Computed values

NiGa2CrO6 (C2/c) (at 600 K) was studied in r2SCAN+U, where its median free path (heat carriers) equals 53 nm, its median speed (heat carriers) equals 3.5 km/s and its median lifetime (heat carriers) equals 12 ps.

tetragonal Hf₂CuAg₃ (P4mm) was studied in r²SCAN, where its colour CIELAB (L*) equals 78, its colour CIELAB (a*) equals 0.00, its colour CIELAB (b*) equals 3 and its colour CIELAB (C*) equals 3.